DFT results

compound & space group & method & remark & result \\
\hline
In$_3$GaN$_3$Sb & R3m, #160 & r²SCAN+SOC & - & volume of the conventional unit cell (hexagonal axes, 24 atoms) 440.9 Å³ \\
Ba$_2$SbZnN & P4/mmm, #123 & r²SCAN & - & volume of the conventional unit cell 144.8 Å³; number of formula units Z 1 \\
Na4La3ScTe8 & R-3m & r²SCAN+rVV10 & - & volume of the conventional unit cell (hexagonal axes) 1575 Å³; number of atoms in the cell 48 \\
AgAlSn$_2$S$_4$ & P2$_1$/c, #14 & r²SCAN+rVV10 & - & volume of the conventional unit cell 745.3 Å³; number of atoms in the cell 32; volume per atom 23.29 Å³ \\
TiRhPdGa & F$\bar{4}$3m, #216 & GGA-PBEsol & - & volume of the conventional unit cell 228.9 Å³; number of formula units Z 4 \\
Y$_2$MnV$_3$Al$_4$C$_2$ & Fmmm, #69 & r²SCAN & not the ground state & volume of the conventional unit cell (Z = 4) 750.2 Å³; volume per atom 15.63 Å³ \\
Hf2Mn3CuBi3 & P63/mcm & GGA-PBE & - & volume of the conventional unit cell 359.6 Å³; number of atoms in the cell 18 \\
Cu3Ag & I4/mmm & TM & - & volume of the conventional unit cell (Z = 2) 101.6 Å³ \\
Ta$_2$NbMo$_3$ & P4/mmm, #123 & HSEsol & - & volume of the conventional unit cell 96.95 Å³; number of formula units Z 1; volume per atom 16.16 Å³ \\
CaY$_2$O$_4$ & Fd$\bar{3}$m, #227 & r²SCAN & - & volume of the conventional unit cell (56 atoms) 884.8 Å³ \\
V$_2$MoO$_6$ & P4$_2$/mnm, #136 & GGA-PBEsol & - & volume of the conventional unit cell (18 atoms) 179.0 Å³ \\
Sr$_4$SiGeF$_{16}$ & C2/m, #12 & r²SCAN & - & volume of the conventional unit cell 636.3 Å³; number of formula units Z 2; volume per atom 14.46 Å³ \\
AlPtPd$_2$ & C2/m, #12 & r²SCAN+SOC & - & volume of the conventional unit cell (8 atoms) 116.4 Å³ \\
Sn$_7$Ge$_{15}$IrO$_{44}$(PO$_4$) & P1, #1 & r²SCANh & - & volume of the conventional unit cell 933.1 Å³; number of formula units Z 1 \\
Mg$_4$IrPdIn$_2$ & P$\bar{6}$m2, #187 & r²SCAN & - & volume of the conventional unit cell (Z = 1) 156.3 Å³ \\
ScFeRh$_2$ & P4/mmm, #123 & GGA-PBE & - & volume of the conventional unit cell 60.72 Å³; number of formula units Z 1 \\